DFT results

According to SevenNet-l3i5 (machine-learned potential), Li2Nb2O3Se3 (No. 146) has a unit cell volume (hexagonal axes, 30 atoms) of 505.6 Å³.

At the r²SCAN+rVV10 level, Ag2CuAu2 (I4mm) shows a cell volume (10 atoms) of 159.5 Å³.